Computed values

SiO2 (R-3m) | DFT-r2SCAN | formation energy -2.99 eV/atom; vs measured: SiO2 (alpha quartz, P3121): formation enthalpy -910.94 kJ/mol
Sc2Co4MgZn (Amm2) | DFT-HSE06 | formation energy 0.10 eV/atom
Ta3AgAu2 (C2/m) | RPA@r2SCAN (remark: doubtful: it includes the strain energy of another functional's geometry) | formation energy 0.11 eV/atom
La2GaAl2Ge (P-6m2) | DFT-r2SCAN | formation energy -0.75 eV/atom
Ce2NpO6 (P-3m1) | r2SCAN+U | formation energy -3.73 eV/atom
TaAlCo3Cu (R3m) | SOGGA (remark: doubtful: it includes the strain energy of another functional's geometry) | formation energy -0.18 eV/atom
SmSF (P4/nmm) | DFT-r2SCAN | formation energy -3.38 eV/atom
GaV3O8 (Cm) | r2SCAN+rVV10 | formation energy -2.51 eV/atom
LiGaAlSiSb (R3m) | DFT-r2SCAN | formation energy -0.23 eV/atom
W4S2Te3Se3 (Pm) | DFT-HSE06 (remark: doubtful: it includes the strain energy of another functional's geometry) | formation energy -0.46 eV/atom
CuInSO (C2/m) | r2SCAN+D3(BJ) | formation energy -0.90 eV/atom
K2Pt(NO2)4Cl2 (P21/c) | DFT-r2SCAN | formation energy -0.76 eV/atom
CsNpNbO6 (Imma) | DFT-r2SCAN | formation energy -2.89 eV/atom
La4GeS3 (I4/mmm) | DFT-r2SCAN | formation energy -2.12 eV/atom
Rh2ZrSi (Cmcm) | DFT-r2SCAN | formation energy -1.03 eV/atom
AlSe (C2/m) | rev-vdW-DF2 | formation energy -0.69 eV/atom
Pb2Mg2SSe3 (P3m1) | DFT-PBEsol | formation energy -0.74 eV/atom
Cr4C3O (Cmmm) | DFT-HSE06 (remark: doubtful: it includes the strain energy of another functional's geometry) | formation energy -0.19 eV/atom
La4TcCl5 (C2/m) | r2SCAN+rVV10 | formation energy -1.92 eV/atom
rock-salt YN | DFT-r2SCAN | formation energy -1.96 eV/atom; vs measured: formation enthalpy -71.5 kcal/mol (fcc, 298 K)
Tl9SbTe6 (I4) | r2SCAN+rVV10 | formation energy -0.34 eV/atom
CrNb3Se6 (P6322) | DFT-r2SCAN | formation energy -1.02 eV/atom
Fr2ZnF4 (I4/mmm) | SCAN+rVV10 | formation energy -2.83 eV/atom
TlGaSe2 (Cc) | r2SCAN+rVV10 | formation energy -0.67 eV/atom
CuGa5 (P21/m) | DFT-r2SCAN | formation energy 0.02 eV/atom
Ac4N2SeO2 (C2/m) | DFT-HSE06 (remark: doubtful: it includes the strain energy of another functional's geometry) | formation energy -2.09 eV/atom
In2GaBi2 (Ibam) | r2SCAN+rVV10 | formation energy 0.09 eV/atom
Mg2ZrCu (I4/mmm) | DFT-r2SCAN | formation energy -0.08 eV/atom
Rb2NaZn2F7 (I4/mmm) | DFT-r2SCAN | formation energy -2.79 eV/atom
Ti4Mn4AlH2 (Cmcm) | DFT-r2SCAN | formation energy -0.28 eV/atom
K3Al2Bi3 (Cmcm) | r2SCAN+rVV10 | formation energy -0.39 eV/atom
BeZnSiGeAs4 (C2) | PET-MAD-S 1.6 (machine-learned potential) | formation energy -0.25 eV/atom